{"formula": "monoclinic As₂GaLiO₇", "sg": "C2, No. 5", "case": "(001) surface, terminated by half a layer of LiGa over O, from the bulk band edges", "xc": "r2SCAN", "surface ionization energy [eV]": 8.82}